{"formula": "N2S3O", "sg": "Cc", "xc": "the Bethe-Salpeter equation for an X-ray absorption spectrum (on r²SCAN's bands)", "Bethe–Salpeter O 1s photoabsorption cross section at the lowest-energy peak [Mb]": 1.34}